Computed values

compound & space group & theory & result \\
\hline
trigonal SiPI & P3m1, #156 & rev-vdW-DF2 & unit-cell volume (3 atoms) 71.99 Å³ \\
cubic GaNaCs$_2$F$_6$ & Fm-3m, #225 & PBE0 & unit-cell volume (Z = 4) 670.0 Å³ \\